Sm3InS6 (110) (space group Pnnm), terminated by InS2 (out of In2S2), with S beneath, from the bulk band edges by DFT-HSE06 (remark: 4f levels left out) → surface electron affinity 4.9 eV
ScGe2TaO8 (space group I-4m2), neutral H at an interstitial site (H_i), 24-site supercell, all Δμ = 0 relative to the elemental phases by SevenNet-0 (machine-learned potential) → formation energy 0.3 eV